Q: What does r2SCAN give for Y2Pd4GaGe3 (P-4m2, no. 115)?
A: The Fermi-level DOS projected onto Y 4d orbitals (per eV per Y atom) is 0.75, the Fermi-level DOS projected onto Pd 4d orbitals (per eV per Pd atom) is 0.30, the Fermi-level DOS projected onto Ga 4s orbitals (per eV per Ga atom) is 0.040, the Fermi-level DOS projected onto Ga 4p orbitals (per eV per Ga atom) is 0.36, the Fermi-level DOS projected onto Ge 4s orbitals (per eV per Ge atom) is 0.030 and the Fermi-level DOS projected onto Ge 4p orbitals (per eV per Ge atom) is 0.46.

Task: estimate the r2SCAN result for Ho3ReB7 (Cmcm).
Answer: Fermi-level DOS projected onto Ho 5d orbitals (per eV per Ho atom) 0.32, Fermi-level DOS projected onto Re 5d orbitals (per eV per Re atom) 1.44 and Fermi-level DOS projected onto B 2p orbitals (per eV per B atom) 0.11

Q: What does r²SCAN+rVV10 give for La8Sn3Te4S (R-3m)?
A: The Fermi-level DOS projected onto La 5d orbitals (per eV per La atom) is 0.48, the Fermi-level DOS projected onto La 4f orbitals (per eV per La atom) is 0.077, the Fermi-level DOS projected onto Sn 5s orbitals (per eV per Sn atom) is 0.001, the Fermi-level DOS projected onto Sn 5p orbitals (per eV per Sn atom) is 0.15, the Fermi-level DOS projected onto Te 5s orbitals (per eV per Te atom) is 0.002 and the Fermi-level DOS projected onto Te 5p orbitals (per eV per Te atom) is 0.059.

Q: What does r2SCAN give for CaCoP (P2_13, no. 198)?
A: The Fermi-level DOS projected onto Ca 3d orbitals (per eV per Ca atom) is 0.12, the Fermi-level DOS projected onto Co 3d orbitals (per eV per Co atom) is 0.44 and the Fermi-level DOS projected onto P 3p orbitals (per eV per P atom) is 0.16.

Task: estimate the r2SCAN result for Y6Rh2Ge (Immm, no. 71).
Answer: Fermi-level DOS projected onto Y 4d orbitals (per eV per Y atom) 0.63, Fermi-level DOS projected onto Rh 4d orbitals (per eV per Rh atom) 0.20, Fermi-level DOS projected onto Ge 4s orbitals (per eV per Ge atom) 0.031 and Fermi-level DOS projected onto Ge 4p orbitals (per eV per Ge atom) 0.13

Task: estimate the r²SCAN+rVV10 result for Na2ThPa2Te6 (C2/m, no. 12).
Answer: Fermi-level DOS projected onto Th 6d orbitals (per eV per Th atom) 0.61, Fermi-level DOS projected onto Th 5f orbitals (per eV per Th atom) 0.30, Fermi-level DOS projected onto Pa 6d orbitals (per eV per Pa atom) 0.49, Fermi-level DOS projected onto Pa 5f orbitals (per eV per Pa atom) 2.01, Fermi-level DOS projected onto Te 5s orbitals (per eV per Te atom) 0.005 and Fermi-level DOS projected onto Te 5p orbitals (per eV per Te atom) 0.074

Q: What does r2SCAN give for Sc2RhGa2 (P4/mbm, no. 127)?
A: The Fermi-level DOS projected onto Sc 3d orbitals (per eV per Sc atom) is 0.65, the Fermi-level DOS projected onto Rh 4d orbitals (per eV per Rh atom) is 0.35, the Fermi-level DOS projected onto Ga 4s orbitals (per eV per Ga atom) is 0.008 and the Fermi-level DOS projected onto Ga 4p orbitals (per eV per Ga atom) is 0.27.

Q: What does r2SCAN give for LaSc2Zn (P4/mmm, no. 123)?
A: The Fermi-level DOS projected onto La 5d orbitals (per eV per La atom) is 0.68, the Fermi-level DOS projected onto La 4f orbitals (per eV per La atom) is 0.10, the Fermi-level DOS projected onto Sc 3d orbitals (per eV per Sc atom) is 0.69 and the Fermi-level DOS projected onto Zn 3d orbitals (per eV per Zn atom) is 0.009.

Q: What does r²SCAN+rVV10 give for Y4GeTe2Se (P2/m, no. 10)?
A: The Fermi-level DOS projected onto Y 4d orbitals (per eV per Y atom) is 0.58, the Fermi-level DOS projected onto Ge 4s orbitals (per eV per Ge atom) is 0.004, the Fermi-level DOS projected onto Ge 4p orbitals (per eV per Ge atom) is 0.091, the Fermi-level DOS projected onto Te 5s orbitals (per eV per Te atom) is 0.003, the Fermi-level DOS projected onto Te 5p orbitals (per eV per Te atom) is 0.079 and the Fermi-level DOS projected onto Se 4p orbitals (per eV per Se atom) is 0.048.

Task: estimate the r2SCAN result for V2Pt9Au (P4/mmm).
Answer: Fermi-level DOS projected onto V 3d orbitals (per eV per V atom) 1.28, Fermi-level DOS projected onto Pt 5d orbitals (per eV per Pt atom) 0.83 and Fermi-level DOS projected onto Au 5d orbitals (per eV per Au atom) 0.29

Q: What does r2SCAN give for Hf8MoPt2 (C2/m, no. 12)?
A: The Fermi-level DOS projected onto Hf 5d orbitals (per eV per Hf atom) is 0.54, the Fermi-level DOS projected onto Mo 4d orbitals (per eV per Mo atom) is 0.39 and the Fermi-level DOS projected onto Pt 5d orbitals (per eV per Pt atom) is 0.15.

Q: What does r2SCAN give for Fe2RhPt (P4/mmm)?
A: The Fermi-level DOS projected onto Fe 3d orbitals (per eV per Fe atom) is 0.56, the Fermi-level DOS projected onto Rh 4d orbitals (per eV per Rh atom) is 0.38 and the Fermi-level DOS projected onto Pt 5d orbitals (per eV per Pt atom) is 0.22.